Calculated properties

formula	space group	method	result
MgCoNi	Amm2, #38	r²SCAN	elastic constant C44 53.7 GPa; elastic constant C55 52.7 GPa; elastic constant C66 54.2 GPa
Sr2CoMoO6	P21/c	r2SCAN+U	elastic constant C46 0.7 GPa
Mg14ZrAl	Amm2, #38	r²SCAN	elastic constant C44 9.8 GPa; elastic constant C55 22.5 GPa; elastic constant C66 16.8 GPa
CuS2O5	C2/c, #15	r2SCAN+rVV10	elastic constant C44 12.1 GPa; elastic constant C55 16.0 GPa; elastic constant C66 8.7 GPa; elastic constant C15 4.3 GPa; elastic constant C25 -13.5 GPa; elastic constant C35 -10.4 GPa